First-principles data

| crystal | space group | case | functional | result |
|---|---|---|---|---|
| Na2Cu2MnS4 | C2/m | - | r²SCAN | atomic volume 17.9 Å3/atom |
| V2Tc2Si | I4/mmm | - | r²SCAN | enthalpy of formation -0.49 eV atom⁻¹ |
| manganese ditelluride (MnTe2) | P-3m1 | two-dimensional (2D) nanosheet, 3 layers | rVV10 | net magnetic moment μ 1.01 μB/atom |
| Sn2PtSe6 | R-3 | two-dimensional (2D) nanosheet, 2 layers | vdW-DF3-opt2 | cleaving energy 0.32 J/m² |
| Sr2ZnPBi | Cmc21 | at 8 GPa | HSE12 | theoretical minimum direct energy gap 0.534 eV |
| La8Ir3Au3N | R-3m | - | r²SCAN | real part of the dielectric function at 633 nm -2.5; ε″(633 nm) 8.5 |
| HfRuB4 | Cmmm | - | r²SCAN | Hf 5d electron count per atom (filled states) 2.8; centre of gravity of the occupied Hf 5d states with respect to the Fermi energy -4.58 eV; Ru 4d electron count per atom (filled states) 7.0; centre of gravity of the occupied Ru 4d states with respect to the Fermi energy -3.87 eV; B 2p electron count per atom (filled states) 2.5; centre of gravity of the occupied B 2p states with respect to the Fermi energy -5.77 eV |
| Sr2PdCu6Si | R-3m | - | r²SCAN | magnitude of e²qQ/h at the Pd site 186 MHz; maximum palladium nuclear quadrupole resonance (NQR) frequency 55.7 MHz; V_zz at the Cu nucleus -5.14 ×10²¹ V/m²; asymmetry parameter of the electric field gradient at Cu 0.63; magnitude of e²qQ/h at the Cu site 27.4 MHz; maximum copper nuclear quadrupole resonance (NQR) frequency 14.6 MHz |